First-principles data

Cs$_6$K$_3$GaSb$_4$ (space group #194), calculated at 300 K by r2SCAN+rVV10 -> lattice thermal conductivity 0.50 W/(m K), isotopically pure lattice thermal conductivity 0.50 W/(m K), lattice thermal conductivity in 100 nm grains 0.42 W/(m K), lattice thermal diffusivity 0.51 mm²/s, isochoric heat capacity 0.97 MJ/(m³ K), heat capacity weighted anharmonic linewidth percent of frequency 3.2
orthorhombic SZO (space group #62), calculated at 600 K by DFT (r2SCAN) -> lattice thermal conductivity 2.2 W/(m K), isotopically pure lattice thermal conductivity 2.2 W/(m K), lattice thermal conductivity in 100 nm grains 2.0 W/(m K), lattice thermal diffusivity 0.79 mm²/s, isochoric heat capacity 2.82 MJ/(m³ K), heat capacity weighted anharmonic linewidth percent of frequency 7.2
La$_4$SbTe$_2$Se (space group #10), calculated at 600 K by r2SCAN+rVV10 (remark: metallic, and in good metals electrons carry most of the heat; the lattice part leaves out scattering by electrons, so may be too high) -> lattice thermal conductivity (a) 6.8 W/(m K), lattice thermal conductivity (b) 7.2 W/(m K), lattice thermal conductivity (c) 6.8 W/(m K)
GaAl$_2$N$_3$ (space group #8), calculated at 600 K by DFT (r2SCAN) -> lattice thermal conductivity (a) 43 W/(m K), lattice thermal conductivity (b) 63 W/(m K), lattice thermal conductivity (c) 46 W/(m K)
Sr$_3$CaMn$_2$O$_8$ (space group #99), calculated at 300 K by r2SCAN+U -> lattice thermal conductivity (a) 5.2 W/(m K), lattice thermal conductivity (b) 5.2 W/(m K), lattice thermal conductivity (c) 2.7 W/(m K)
AlWO4 (space group C2/m), at 300 K by r2SCAN+U -> lattice thermal conductivity (a) 25 W/(m K), lattice thermal conductivity (b) 44 W/(m K), lattice thermal conductivity (c) 27 W/(m K)
indium niobate (InNbO$_4$) (space group #30), calculated at 600 K by DFT (r2SCAN) -> lattice thermal conductivity 4.4 W/(m K), isotopically pure lattice thermal conductivity 4.4 W/(m K), lattice thermal conductivity in 100 nm grains 3.4 W/(m K), lattice thermal diffusivity 1.4 mm²/s, isochoric heat capacity 3.15 MJ/(m³ K), heat capacity weighted anharmonic linewidth percent of frequency 3.8
CrSnAsO6 (space group P42nm), at 300 K by r2SCAN+U -> lattice thermal conductivity (a) 26 W/(m K), lattice thermal conductivity (b) 26 W/(m K), lattice thermal conductivity (c) 30 W/(m K)